1. monoclinic CsBaP$_3$ in No. 12: r²SCAN+rVV10 magnitude of the Ba quadrupole coupling constant 42.4 MHz, frequency of the uppermost Ba NQR line 21.3 MHz